{"compound": "Hg₂MnTa₂Se₆", "space_group": "No. 12", "method": "r2SCAN+rVV10", "hull distance [meV/atom]": 106, "atomisation energy per atom [eV/atom]": 4.06, "density of states at the Fermi level [per eV per atom]": 0.06, "bare Sommerfeld coefficient [mJ/(mol K²)]": 1.6, "density [g/cm3]": 7.44, "spin-orbit-corrected formation energy per atom [eV/atom]": -0.609}
{"compound": "Zr2Mo3Co", "space_group": "P63/mmc", "method": "DFT-r2SCAN", "hull distance [meV/atom]": 76, "atomisation energy per atom [eV/atom]": 5.59, "density of states at the Fermi level [per eV per atom]": 0.81, "bare Sommerfeld coefficient [mJ/(mol K²)]": 11.46, "density [g/cm3]": 8.52}
{"compound": "Sn₅Se₅S", "space_group": "No. 12", "method": "r2SCAN+rVV10", "hull distance [meV/atom]": 74, "atomisation energy per atom [eV/atom]": 3.49, "density of states at the Fermi level [per eV per atom]": 0.38, "bare Sommerfeld coefficient [mJ/(mol K²)]": 9.8, "density [g/cm3]": 5.82, "spin-orbit-corrected formation energy per atom [eV/atom]": -0.397}
{"compound": "YTc2O8", "space_group": "P-3m1", "method": "r2SCAN+rVV10", "hull distance [meV/atom]": 18, "atomisation energy per atom [eV/atom]": 5.72, "density of states at the Fermi level [per eV per atom]": 0.44, "bare Sommerfeld coefficient [mJ/(mol K²)]": 11.6, "density [g/cm3]": 4.19}